Simulation summary

AgTi4 (I4/mmm); PBEsol; softest optical mode frequency at q = 0 (negative if unstable): 97.57 cm^-1
PdCo3Hf8 (C222); r2SCAN; number of 5d electrons per hafnium atom in filled states: 3.0; band center ε_5d − E_F of occupied Hf states: -1.84 eV; number of 3d electrons per cobalt atom in filled states: 7.8; band center ε_3d − E_F of occupied Co states: -2.15 eV; number of 4d electrons per palladium atom in filled states: 9.1; band center ε_4d − E_F of occupied Pd states: -4.56 eV
Sn3Ni12Mo (P4/mmm); r2SCAN; μ_0M_s: 0.040 T; DOS spin polarization at E_F: 29 %
PdNiCo2 (P4/nmm); PBEsol (remark: doubtful); spin-orbit-induced magnetic anisotropy energy (positive for an easy axis): -0.023 meV/atom; MAE per unit volume (positive for easy-axis anisotropy): -0.323 MJ/m³
AlZn2Pt8 (C2/m); r2SCAN; real dielectric function ε_1(633 nm): -8.4; imaginary relative permittivity (2nk) at 633 nm: 27
silicon, Au–Ge defect pair (Au_{Si}–Ge_{Si}); HSE06 (remark: shallow levels aren't counted); highest thermodynamically stable charge state: 1 e; lowest charge at which the defect is stable: -1 e
GaCu4Th2Si3 (P-4m2); r2SCAN; magnitude of e²qQ/h at the Ga site: 41.3 MHz; highest Ga NQR frequency: 20.6 MHz
cubic RbAu(110)/orthorhombic RuSb2(110) interface; r²SCAN+rVV10; work per unit area to separate the interface into two free surfaces: 0.82 J/m2; d_min (film–substrate): 2.70 Å; interface dipole barrier: -2.09 eV
amorphous Ti20.7Zr12.7O66.7; r²SCAN+rVV10 (remark: a learned potential made the glass); specific heat capacity in the harmonic approximation at 500 K: 0.686 kJ/(kg K); specific heat capacity in the harmonic approximation at 600 K: 0.711 kJ/(kg K)
orthorhombic KAuO2(010)/cubic SrTiO3(110) interface; r²SCAN+rVV10; work per unit area to separate the interface into two free surfaces: 0.275 J/m2; d_min (film–substrate): 2.65 Å; interface dipole barrier: -1.34 eV
YbTm2Se4 (Pnma); r²SCAN+rVV10; cell volume per atom: 25.1 A^3/atom
Ir2RhLa4 (C2/m); r2SCAN; intraband plasma frequency: 3.47 eV; √⟨v_F²⟩: 4.75 ×10⁵ m/s; λ × ρ_0: 20.2 ×10⁻¹⁶ Ω m²; lowest Drude plasma frequency: 3.30 eV; largest intraband plasma frequency: 3.59 eV; product of resistivity and electron mean free path along the most favourable axis: 18.4 ×10⁻¹⁶ Ω m²
In4Bi2S9 (P-3c1), In self-interstitial, in the growth that favours it most; r²SCAN with HSE06 band edges (remark: further charges may be stable); formation energy with the Fermi level at midgap: 0.45 eV
MnLiNa2As2 (Ibam); HSE06; theoretical E_gap: 0.00 eV
ordered Mg0.2Cd0.8O (I4/m); r2SCAN; V_zz(Mg): 1.40 ×10²¹ V/m²; η of the EFG at Mg: 0.00; magnitude of e²qQ/h at the Mg site: 6.72 MHz; highest Mg NQR frequency: 2.02 MHz; V_zz(Cd): 5.82 ×10²¹ V/m²; η of the EFG at Cd: 0.37
Bi4Au2Pd9 (P-3m1); r2SCAN; average Pd Bader charge: -0.20 e; average Au Bader charge: -0.36 e; average Bi Bader charge: 0.64 e
Mn4YS8 (R-3m); r2SCAN; shear modulus μ: 26.5 GPa; Young's modulus E: 67.6 GPa; Poisson's ratio: 0.28; crystallographic density D_x: 3.44 g/cm³; bulk modulus: 49.4 GPa; universal anisotropic index: 0.14
In(101) on LaGaO3(120) (orthorhombic perovskite structure); r²SCAN+rVV10 (remark: this method failed a lab check: a work of adhesion's change between two substrates); reversible work per unit area to separate the interface into two free surfaces: 0.73 J/m2; work of adhesion (capped at twice the metal surface energy): 0.73 J/m2; Young contact angle θ_Y: 65 °
A-site-ordered perovskite Fe4Cu3TmO12 (Im-3); r²SCAN+U; V_zz(Tm): 0.00 ×10²¹ V/m²; V_zz(Cu): -12.7 ×10²¹ V/m²; η of the EFG at Cu: 0.34; magnitude of e²qQ/h at the Cu site: 67.5 MHz; highest Cu NQR frequency: 34.4 MHz; V_zz(Fe): -1.20 ×10²¹ V/m²
TaW (C2/m); r2SCAN; stiffness matrix element C46: 1.6 GPa
amorphous Si17.1Ca15.5Al7.1O60.3; r2SCAN (remark: a learned potential made the glass); static dielectric constant: 8.118
AgPd2Cr (P4/mmm); r2SCAN; unscreened intraband plasma energy: 4.78 eV; smallest eigenvalue of the unscreened plasma frequency tensor: 4.47 eV; Q_LSP (−ε′/ε″) at 633 nm: 0.50; solar absorptance of an opaque sample: 36 %; visible light transmittance of a 10 nm film: 33 %; spectral width of the indefinite-permittivity range: 0.00 eV
Ir3YP(110) surface (I4mm); r2SCAN; vacuum work function: 4.27 eV
Pd5Pt6Ga (Immm); r2SCAN; V_zz(Ga): -0.65 ×10²¹ V/m²; η of the EFG at Ga: 0.80; magnitude of e²qQ/h at the Ga site: 2.70 MHz; highest Ga NQR frequency: 1.48 MHz
amorphous In37.1Mg3.7O59.3; r²SCAN with HSE06's shift (remark: a learned potential made the glass); refractive index n at λ = 633 nm: 2.132
ordered CdI0.5Cl1.5 (C2/m); r²SCAN+rVV10; energy above the hull (EAH): 17 meV/atom; cohesive energy E_c: 2.57 eV per atom; crystallographic density D_x: 4.50 g/cm³; ΔH_f (incl. SOC): -1.227 eV per atom
cubic GaSb(111)A/rhombohedral MgTiO3(0001) interface; r²SCAN+rVV10; work per unit area to separate the interface into two free surfaces: 0.84 J/m2; d_min (film–substrate): 2.08 Å; interface dipole barrier: 1.35 eV
Mn2TcC (P63/mmc); r2SCAN; site magnetic moment (max.): 2.25 μB; μ_0M_s: 0.00 T; absolute DOS spin polarization at E_F: 0.00 %; energy gain of the FM state over the most stable alternative spin configuration: -12.3 meV per magnetic atom
Au3SnBi (P21/c), 119Sn Mössbauer spectrum; r2SCAN; Sn isomer shift relative to CaSnO3 or SnO2: 2.53 mm/s; QS(Sn): 0.51 mm/s; V_zz(Sn): -6.02 ×10²¹ V/m²; η of the EFG at Sn: 0.34
In3AuBa3Ge2 (P-62m); r2SCAN; worst-axis ρ_0λ: 51.7 ×10⁻¹⁶ Ω m²
bismuth sodium titanate (P4mm), Ge atom occupying a Bi lattice site, 1 in 4; r²SCAN+rVV10; theoretical widest DOS gap near the Fermi level E_F: 1.255 eV; theoretical energy gap between occupied and unoccupied states: 1.255 eV; vs observed: undoped Na0.5Bi0.5TiO3 (alloy, R3c): optical gap 3.03 eV (ceramic, direct-gap Tauc plot, UV-visible Tauc plot)
TaCr2Se6 (C2/m); r²SCAN+rVV10; E_exf: 20.7 meV Å⁻²; exfoliation energy: 74 meV/atom; E_exf (lower-energy stacking): 23.3 meV Å⁻²; N(E_F) of the monolayer: 0.29 per eV per atom; Φ_monolayer: 5.82 eV